First-principles data

crystal	symmetry	functional	result
GaIn3PAs3	Amm2	LDA	unit-cell volume 409.0 Å³; number of formula units Z 2
MoTiSb	I4mm	r²SCAN+SOC	cell volume V (Z = 2) 104.6 Å³
In2Al3N5	R-3m	PET-OMAD-S (machine-learned potential)	unit-cell volume (hexagonal axes) 298.8 Å³; number of formula units Z 3; volume per atom 9.959 Å³
PtYGe2	Immm	r²SCAN	conventional cell volume 617.9 Å³; number of formula units Z 8